Calculated properties

Within SevenNet-0 (machine-learned potential), Cl1 Nd1 O4 Y2 [P4/mmm, #123] is found to have a conventional cell volume of 143.7 Å³ and a number of atoms in the cell of 8.

Within r2SCAN meta-GGA, C3 Cs1 N3 O1 [P21/c, #14] is found to have a conventional cell volume (Z = 4) of 571.2 Å³.

Within WC, chalcopyrite ZnGeAs2 is found to have a conventional cell volume of 364.7 Å³ and a number of atoms in the cell of 16.

the In-Sn-Cu compound InSnCu4 [F-43m, #216] was studied in MACE-MPA-0 (machine-learned potential), where its conventional cell volume (Z = 4) equals 375.7 Å³.

BaSrAuN [Cmcm] was studied in r2SCAN+rVV10, where its conventional cell volume equals 398.9 Å³, its number of formula units Z equals 4 and its volume per atom equals 24.93 Å³.

Within HSE06 hybrid DFT, BaZn2N2 (barium zinc nitride) [I4/mcm, #140] is found to have a conventional cell volume of 349.6 Å³ and a number of formula units Z of 4.

Within r2SCAN+SOC, Sn2S [P63/mmc] is found to have a conventional cell volume of 146.6 Å³ and a number of formula units Z of 2.

Ge2SbTeSe2 [Pm] was studied in rVV10, where its conventional cell volume equals 346.2 Å³, its number of atoms in the cell equals 12 and its volume per atom equals 28.85 Å³.

BiHf2NbO8 (bismuth hafnium niobium oxide) [P1, #1] was studied in r2SCAN meta-GGA, where its conventional cell volume (12 atoms) equals 150.2 Å³ and its volume per atom equals 12.52 Å³.

the V-Pd-Au compound VPdAu6 [C2/m, #12] was studied in DFT (PBEsol), where its conventional cell volume equals 260.6 Å³, its number of atoms in the cell equals 16 and its volume per atom equals 16.29 Å³.

Within DFT (PBEsol), L12 ScPt3 [Pm-3m] is found to have a conventional cell volume of 61.75 Å³ and a number of atoms in the cell of 4.

Na3ScBr6 (sodium scandium bromide) [R-3, #148] was studied in r2SCAN+rVV10, where its conventional cell volume (hexagonal axes) equals 855.0 Å³ and its number of atoms in the cell equals 30.